DFT results

crystal & space group & system & functional & remark & result \\
\hline
AuZn8Ga2 & C2/m, monoclinic & - & r2SCAN & - & density 8.06 g/cm3 \\
Hf3Ni4Ge2Si2 & Immm & - & r2SCAN & - & average volume per atom 14.3 A^3/atom \\
1T-VSeS & - & - & r2SCAN+SOC & - & magnetocrystalline anisotropy coefficient -0.99 MJ/m³; magnetic anisotropy energy (MAE) -0.35 meV per magnetic atom; spin magnetization 0.21 T \\
CrFeCoAl & F-43m & - & r2SCAN & - & occupation n_3d per Cr atom 5.1; DOS-weighted average of E − EF over occupied Cr 3d states -2.26 eV; occupation n_3d per Fe atom 6.9; DOS-weighted average of E − EF over occupied Fe 3d states -2.46 eV; occupation n_3d per Co atom 7.9; DOS-weighted average of E − EF over occupied Co 3d states -2.26 eV \\
BaNi(SeO4)2 & R-3, rhombohedral & temperature: 300 K & r2SCAN+U & - & κL,a 3.1 W/m-K; κL along b 3.1 W/m-K; κph ∥ c 1.9 W/m-K \\
InAl5PAs5 & Cm, monoclinic & - & PET-OMat-S (machine-learned potential) & - & bulk modulus B0 66 GPa \\
Ba3Ru(CN)3 & P6_3/m, hexagonal & - & r2SCAN & - & ρλ along the worst axis 378 ×10⁻¹⁶ Ω m² \\
ordered Mg0.6Zn0.2Cd0.2 & Imm2, orthorhombic & at p = 1 GPa & LDA & - & density of electronic states g(E) within roughly 0.2 eV on either side of the Fermi level 0.308 states/eV per atom \\
Sc5BiSe4 & Immm, orthorhombic & - & PET-OMat-S (machine-learned potential) & - & ΔEf -1.36 eV per atom \\
Zn2AuGaTe4 & I-42m & - & r2SCAN+rVV10 and r2SCAN & - & αe 0.126; electron polaron binding energy 2.8 meV; effective mass of the electron polaron 0.070 m_0; valence-band Fröhlich constant 0.325; hole polaron binding energy 7.3 meV; polaron mass for holes 0.51 m_0 \\
In2GaAs3 & C2221 & (110) surface, 5.7 Å film & HSE06 & - & surface electron affinity χ 3.85 eV \\
amorphous Sb17As13Te70 & - & - & r2SCAN+rVV10 & a learned potential made the glass; this method failed its lab check; its conductivities tend to be low & harmonic Allen-Feldman heat conductivity at 300 K 0.143 W/m-K; coefficient of thermal diffusivity at 300 K 0.122 mm²/s \\
Sr3Ga2O6 & I4/mmm, tetragonal & Sr self-interstitial, in the growth regime where the defect forms most readily & r2SCAN with HSE06 band edges & further charges may be stable & E_f(q = +2, EF = E_VBM) -0.04 eV; E_f(q = +1, EF = E_VBM) 2.71 eV; E_f(q = 0, EF = E_VBM) 5.54 eV \\
Zr3NiPd3As4 & Pm, monoclinic & - & r2SCAN & - & ρλ along the worst axis 163 ×10⁻¹⁶ Ω m² \\
Li2TlAgCl6 & R3, rhombohedral & - & r2SCAN & - & average QTAIM charge of Li 0.92 e; average QTAIM charge of Tl 1.38 e; average QTAIM charge of Ag 0.66 e; average QTAIM charge of Cl -0.65 e \\
La7TcBr12 & R-3, rhombohedral & - & r2SCAN+rVV10 & - & E_hull 17 meV/atom; cohesive energy Ec 4.57 eV per atom; density 4.78 g/cm3 \\